First-principles data

hybrid DFT (HSE06) gives Li2GeMoN4 [I-4] (+2% biaxial strain in the (001) plane, other dimensions held) (remark: without LO-TO splitting) a highest zone-center phonon of 953 cm-1.
MACE-MPA-0 (machine-learned potential) predicts that trigonal PbHg2Te3 [No. 164] (remark: without LO-TO splitting) has a highest zone-center phonon of 84 cm-1.
vdW-DF-C09 gives cubic Pt3Rh [No. 221] (under an applied pressure of 6 GPa) (remark: without LO-TO splitting) a highest zone-center phonon of 227 cm-1.
EAM (force field) predicts that Ti4Co3Cu [Pmmm] (+3% shear strain between [100] and [010]) (remark: without LO-TO splitting) has a highest zone-center phonon of 309 cm-1.
PET-OMAD-S (machine-learned potential) predicts that monoclinic Pb3Sn2MgS6 [No. 12] (remark: without LO-TO splitting) has a highest zone-center phonon of 258 cm-1.
PET-OMat-S (machine-learned potential) predicts that K2GeBr3Cl2I [Cm] (remark: without LO-TO splitting) has a highest zone-center phonon of 267 cm-1.
hybrid DFT (HSE06) gives orthorhombic Ti5VNiPd [No. 25] (remark: without LO-TO splitting) a highest zone-center phonon of 317 cm-1.
PET-OMAD-S+D3(BJ) (machine-learned potential) gives monoclinic La4Te3SeS3 [No. 5] (remark: without LO-TO splitting) a highest zone-center phonon of 285 cm-1.
BEEF-vdW gives cubic Sr3InO [No. 221] (remark: without LO-TO splitting) a highest zone-center phonon of 215 cm-1.
PET-OMat-S (machine-learned potential) predicts that Ru3CuAl4 [Cmmm] (remark: without LO-TO splitting) has a highest zone-center phonon of 417 cm-1.
DFT (r2SCAN) gives orthorhombic CaInGaO4 [No. 63] (remark: without LO-TO splitting) a highest zone-center phonon of 701 cm-1.
DFT (r2SCAN) gives monoclinic ZnGaAlS2O2 [No. 5] (biaxially strained by -2% in the (001) plane) (remark: without LO-TO splitting) a highest zone-center phonon of 728 cm-1.